Formula	Space group	Method	Magnetic moment [μB per formula unit]
CoNi	#187	DFT-LDA	2.25
FeVO₃(TeO₃)	#6	DFT (PBE)	0.00
LaSbTe₄	#99	r2SCAN+D4	0.00
AlSi2Bi	I4/mmm	r2SCAN+rVV10	0.00